- Sc2Mg2Rh (#139): r2SCAN σ_abs/V for a small spherical nanoparticle in water at λ = 400–700 nm 19 μm²/μm³, σ_abs/V for a small spherical nanoparticle in water at λ = 700–1350 nm 5.6 μm²/μm³
- Cu2SiGeAs2Te2 (R3m), 1 + 1 superlattice: r2SCAN ρ_calc 5.479 g/cc, mean distance to the closest neighbouring atom 2.429 Å, a 4.073 Å, lattice parameter c 40.04 Å, average nearest-neighbor distance around Ge (CN = 4) 2.561 Å, average nearest-neighbor distance around Si (CN = 4) 2.517 Å
- CuZn3InS5 (Cm): TASK computed band gap 1.20 eV
- MnFe2Rh3 (#123): r2SCAN computed band gap 0.00 eV